amorphous In24.7Ga13Zn2.8O59.4
functional: r2SCAN+rVV10
remark: a learned potential made the glass
Cahill-Pohl minimum thermal conductivity at 300 K: 0.91 W/(m K)
Cahill-Pohl minimum thermal conductivity at high temperature: 1.0 W/(m K)
longitudinal speed of sound: 4.97 km/s
transverse speed of sound: 2.52 km/s

amorphous SiBN:H (30 at.% Si, 7 at.% B, 31 at.% N and 32 at.% H, ρ = 2.419 g/cm³)
functional: r2SCAN+rVV10
remark: a learned potential made the glass
Cahill-Pohl minimum thermal conductivity at 300 K: 1.6 W/(m K)
Cahill-Pohl minimum thermal conductivity at high temperature: 2.2 W/(m K)
longitudinal speed of sound: 8.43 km/s
transverse speed of sound: 4.82 km/s

amorphous Si–Ca–O–N (29.3 at.% Si, 13.2 at.% Ca, 28.7 at.% O and 28.7 at.% N)
functional: r2SCAN+rVV10
remark: a learned potential made the glass
Cahill-Pohl minimum thermal conductivity at 300 K: 1.3 W/(m K)
Cahill-Pohl minimum thermal conductivity at high temperature: 1.6 W/(m K)
longitudinal speed of sound: 7.41 km/s
transverse speed of sound: 4.20 km/s

amorphous Si17.7B12.9P4.2O65.2
functional: r2SCAN+rVV10
remark: a learned potential made the glass
Cahill-Pohl minimum thermal conductivity at 300 K: 0.95 W/(m K)
Cahill-Pohl minimum thermal conductivity at high temperature: 1.1 W/(m K)
longitudinal speed of sound: 4.94 km/s
transverse speed of sound: 2.99 km/s

amorphous Hf–Mg–O–N (31.5 at.% Hf, 6 at.% Mg, 49.4 at.% O and 13.1 at.% N)
functional: r2SCAN+rVV10
remark: a learned potential made the glass
Cahill-Pohl minimum thermal conductivity at 300 K: 0.92 W/(m K)
Cahill-Pohl minimum thermal conductivity at high temperature: 1.0 W/(m K)
longitudinal speed of sound: 4.87 km/s
transverse speed of sound: 2.52 km/s

amorphous Al52Ca35Si13 oxide
functional: r2SCAN+rVV10
remark: a learned potential made the glass
Cahill-Pohl minimum thermal conductivity at 300 K: 1.2 W/(m K)
Cahill-Pohl minimum thermal conductivity at high temperature: 1.4 W/(m K)
longitudinal speed of sound: 6.57 km/s
transverse speed of sound: 3.61 km/s

amorphous Al22.6Si14.5O62.9
functional: r2SCAN+rVV10
remark: a learned potential made the glass
Cahill-Pohl minimum thermal conductivity at 300 K: 1.3 W/(m K)
Cahill-Pohl minimum thermal conductivity at high temperature: 1.6 W/(m K)
longitudinal speed of sound: 6.96 km/s
transverse speed of sound: 3.98 km/s

amorphous Si–B–O–N (23 at.% Si, 16.7 at.% B, 38.6 at.% O and 21.7 at.% N)
functional: r2SCAN+rVV10
remark: a learned potential made the glass
Cahill-Pohl minimum thermal conductivity at 300 K: 1.2 W/(m K)
Cahill-Pohl minimum thermal conductivity at high temperature: 1.5 W/(m K)
longitudinal speed of sound: 6.76 km/s
transverse speed of sound: 3.92 km/s

amorphous Ti20.3Ba19.5O60.2
functional: r2SCAN+rVV10
remark: a learned potential made the glass
Cahill-Pohl minimum thermal conductivity at 300 K: 0.69 W/(m K)
Cahill-Pohl minimum thermal conductivity at high temperature: 0.75 W/(m K)
longitudinal speed of sound: 4.29 km/s
transverse speed of sound: 2.18 km/s

amorphous Hf20.6Ba19O60.3
functional: r2SCAN+rVV10
remark: a learned potential made the glass
Cahill-Pohl minimum thermal conductivity at 300 K: 0.59 W/(m K)
Cahill-Pohl minimum thermal conductivity at high temperature: 0.62 W/(m K)
longitudinal speed of sound: 3.66 km/s
transverse speed of sound: 1.91 km/s

amorphous Y53Lu27Hf20 oxide
functional: r2SCAN+rVV10
remark: a learned potential made the glass
Cahill-Pohl minimum thermal conductivity at 300 K: 0.85 W/(m K)
Cahill-Pohl minimum thermal conductivity at high temperature: 0.94 W/(m K)
longitudinal speed of sound: 4.78 km/s
transverse speed of sound: 2.52 km/s

amorphous As27Se43S30
functional: r2SCAN+rVV10
remark: a learned potential made the glass; its conductivities tend to be high
Cahill-Pohl minimum thermal conductivity at 300 K: 0.27 W/(m K)
Cahill-Pohl minimum thermal conductivity at high temperature: 0.27 W/(m K)
longitudinal speed of sound: 2.23 km/s
transverse speed of sound: 1.17 km/s

amorphous Si68Al32 oxynitride with 49% N
functional: r2SCAN+rVV10
remark: a learned potential made the glass
Cahill-Pohl minimum thermal conductivity at 300 K: 1.4 W/(m K)
Cahill-Pohl minimum thermal conductivity at high temperature: 1.9 W/(m K)
longitudinal speed of sound: 8.28 km/s
transverse speed of sound: 4.74 km/s

amorphous Al39Zr39Ga17Ti5 oxide
functional: r2SCAN+rVV10
remark: a learned potential made the glass
Cahill-Pohl minimum thermal conductivity at 300 K: 1.2 W/(m K)
Cahill-Pohl minimum thermal conductivity at high temperature: 1.4 W/(m K)
longitudinal speed of sound: 6.37 km/s
transverse speed of sound: 3.32 km/s

amorphous SiC:H (32 at.% Si, 38 at.% C and 30 at.% H, ρ = 2.002 g/cm³)
functional: r2SCAN+rVV10
remark: a learned potential made the glass
Cahill-Pohl minimum thermal conductivity at 300 K: 1.5 W/(m K)
Cahill-Pohl minimum thermal conductivity at high temperature: 2.0 W/(m K)
longitudinal speed of sound: 8.09 km/s
transverse speed of sound: 5.06 km/s

amorphous SbTeS (atomic ratio Sb:Te:S = 21:18:61)
functional: r2SCAN+rVV10
remark: a learned potential made the glass; its conductivities tend to be high
Cahill-Pohl minimum thermal conductivity at 300 K: 0.30 W/(m K)
Cahill-Pohl minimum thermal conductivity at high temperature: 0.30 W/(m K)
longitudinal speed of sound: 2.46 km/s
transverse speed of sound: 1.32 km/s